Simulation summary

[r2SCAN meta-GGA] Li2WO4-IV: unit-cell volume = 281.1 Å³, number of atoms in the cell = 28
[DFT (PBEsol)] V6PtCd (space group Pm-3): volume of the unit cell (Z = 1) = 111.2 Å³
[r2SCAN meta-GGA] AlTiN (space group #160): conventional cell volume (hexagonal axes, Z = 12) = 454.7 Å³, volume per atom = 12.63 Å³
[r2SCAN meta-GGA] Ti2NbAl9 (space group #71): unit-cell volume = 376.6 Å³, number of formula units Z = 2, volume per atom = 15.69 Å³
[PET-MAD-S 1.6+D3(BJ) (machine-learned potential)] MgCdSSe (space group #25): cell volume = 100.9 Å³, number of atoms in the cell = 4
[r²SCAN+rVV10] CsPt3In4Ga2 (space group #156): conventional cell volume (10 atoms) = 243.7 Å³
[r²SCAN+rVV10] Sc(IO3)3 (space group #148): volume of the conventional unit cell (hexagonal axes, Z = 6) = 1139 Å³
[r²SCAN+U] Mn3PaO8 (space group #12): cell volume = 284.6 Å³, number of formula units Z = 2
[BEEF-vdW] In3GaP3As (space group #38): unit cell volume = 417.6 Å³, number of formula units Z = 2
[r2SCAN meta-GGA] Pd8As2P (space group C2/m): conventional cell volume (22 atoms) = 332.6 Å³
[r2SCAN meta-GGA] TlAlO2 (space group #227): unit cell volume (Z = 8) = 511.4 Å³, volume per atom = 15.98 Å³
[r2SCAN meta-GGA] RbWPN4 (space group #173): cell volume V = 240.0 Å³, number of formula units Z = 2
[HSE06 hybrid DFT] AlN (space group F-43m): unit cell volume = 83.20 Å³, number of atoms in the cell = 8, volume per atom = 10.40 Å³
[r2SCAN meta-GGA] Hf4Ti2TlPbB10 (space group #156): unit-cell volume (Z = 1) = 213.7 Å³
[r2SCAN meta-GGA] MnNi6Cu5 (space group #10): unit cell volume = 133.0 Å³, number of atoms in the cell = 12
[vdW-DF-cx] TlIn2Cl3 (space group Cmcm): volume of the conventional unit cell = 683.5 Å³, number of atoms in the cell = 24